* Y3Ni3InSb2 (Imm2): r²SCAN magnetic moment 0.00 μB/atom
* Sr3CoBi2O9 (P-3m1): r²SCAN magnetic moment 0.09 μB/atom